Simulation summary

Calculations on GaFeMo₂N (space group P4/mmm, No. 123) with r²SCAN yield a reflectance (λ = 450 nm) of 53 %, a reflectance (λ = 550 nm) of 61 %, a reflectance (λ = 633 nm) of 57 % and a reflectance (λ = 650 nm) of 57 %.
Calculations on Al₈Ni₄Sr (space group I4/mmm, No. 139) with r²SCAN yield a free-carrier plasma energy without interband screening of 4.01 eV, a minimum unscreened ħω_p over polarizations of 3.45 eV, a lowest-energy plasmon of 15.95 eV, a solar absorptance of an opaque sample of 41 %, a VLT (10 nm film) of 26 % and a hyperbolic spectral bandwidth Δ(ħω) of 0.00 eV.
Calculations on Fe incorporated on the Dy sublattice in hexagonal dysprosium(III) oxide with r²SCAN with HSE06 band edges (remark: 4f levels left out) yield an E(0/−) - E_VBM of 2.76 eV, an E_CBM - E(0/−) of 2.99 eV, an E(−/2−) - E_VBM of 4.81 eV, an E_CBM - E(−/2−) of 0.94 eV, an E(2−/3−) - E_VBM of 5.12 eV and an E_CBM - E(2−/3−) of 0.63 eV.
With r²SCAN+U, we obtain for InFeBa₂O₅ (space group Cmc2₁, No. 36) an EFG Vzz (Fe) of 6.80 ×10²¹ V/m², an asymmetry parameter of the electric field gradient at Fe of 0.24, an EFG Vzz (In) of 7.81 ×10²¹ V/m², an asymmetry parameter of the electric field gradient at In of 0.01, an unsigned quadrupole coupling constant (QCC) of In of 146 MHz and a highest ν_NQR(In) of 24.3 MHz.